PBEsol predicts that InGa4N5 (space group P1) (remark: doubtful: it relaxed to a cell whose proportions differ from the given one's by over 8%) has a cell volume of 121.0 Å³ and a number of atoms in the cell of 10.

r2SCAN gives Sc$_6$MgHf (space group P4/mmm) a cell volume of 193.9 Å³ and a number of atoms in the cell of 8.

LAK gives BaAuInGe$_2$ (space group I$\bar{4}$m2) a volume of the unit cell (10 atoms) of 260.0 Å³.

PET-OMat-S (machine-learned potential) predicts that AlVS$_4$ (space group I$\bar{4}$) has a conventional cell volume (Z = 2) of 297.1 Å³.

LDA gives Nb a cell volume V (2 atoms) of 34.09 Å³ and a volume per atom of 17.05 Å³.

r2SCAN gives YScO3 (space group Imma) a cell volume of 250.1 Å³ and a number of formula units Z of 4.

PBEsol gives CdHg3Se4 (space group I-42m) a conventional cell volume of 461.1 Å³ and a number of formula units Z of 2.

PBE gives PbSrTi$_2$O$_6$ (space group P4/mmm) a volume of the unit cell (Z = 1) of 123.8 Å³.

PBEsol gives Cu$_2$AlGaO$_4$ (space group P$\bar{3}$1m) a unit cell volume of 250.4 Å³, a number of formula units Z of 3 and a volume per atom of 10.43 Å³.

r2SCAN gives K$_2$NaNpO$_4$ (space group P2/m) a cell volume V (8 atoms) of 127.4 Å³ and a volume per atom of 15.93 Å³.

PBEsol predicts that ZrRuCo$_5$Ge$_6$ (space group Cmm2) has a unit cell volume of 341.8 Å³, a number of atoms in the cell of 26 and a volume per atom of 13.14 Å³.

r2SCAN gives HfZr$_4$VN$_6$ (space group P3m1) (remark: not the ground state; doubtful) a cell volume V (12 atoms) of 137.1 Å³.